{"formula": "Na5HF4", "sg": "C2/m, no. 12", "xc": "SevenNet-0+D3(BJ) (machine-learned potential)", "cell volume V [Å³]": 248.4, "number of atoms in the cell": 20, "volume per atom [Å³]": 12.42}
{"formula": "NaLi3TeO5", "sg": "P-1", "xc": "DFT (r2SCAN)", "volume of the unit cell (20 atoms) [Å³]": 199.0}
{"formula": "Mn2NiRh", "sg": "P4/mmm, no. 123", "xc": "DFT (r2SCAN)", "unit cell volume (Z = 1) [Å³]": 53.04}
{"formula": "CuZn2SbSe4", "sg": "I-42m, no. 121", "xc": "r2SCAN+rVV10", "volume of the conventional unit cell [Å³]": 392.8, "number of atoms in the cell": 16}
{"formula": "CsAgCdTe2", "sg": "I-4m2, no. 119", "xc": "PET-OMat-S+D3(BJ) (machine-learned potential)", "unit cell volume [Å³]": 329.0, "number of formula units Z": 2}
{"formula": "CsHf20C16Sb8", "sg": "P-3m1, no. 164", "xc": "r2SCAN+rVV10", "volume of the unit cell [Å³]": 826.2, "number of atoms in the cell": 45, "volume per atom [Å³]": 18.36}
{"formula": "RhPt7", "sg": "Fm-3m", "xc": "PET-OMat-S (machine-learned potential)", "cell volume (32 atoms) [Å³]": 493.8}
{"formula": "NiSnSb2S6", "sg": "R3, no. 146", "xc": "r2SCAN+rVV10", "cell volume V (hexagonal axes) [Å³]": 688.2, "number of atoms in the cell": 30, "volume per atom [Å³]": 22.94}
{"formula": "tetragonal BaTiO3", "sg": "P4mm", "xc": "DFT (PBE)", "volume of the unit cell (Z = 1) [Å³]": 66.81}
{"formula": "BePb4SSe4", "sg": "R3m, no. 160", "xc": "hybrid DFT (HSE06)", "unit cell volume (hexagonal axes, 30 atoms) [Å³]": 978.7, "volume per atom [Å³]": 32.62}
{"formula": "EuPd2Si2", "sg": "I4/mmm, no. 139", "xc": "DFT (r2SCAN)", "cell volume [Å³]": 177.8, "number of formula units Z": 2}
{"formula": "K2Na2Ca3H10", "sg": "I4/mmm", "xc": "DFT (r2SCAN)", "unit-cell volume [Å³]": 576.6, "number of formula units Z": 2}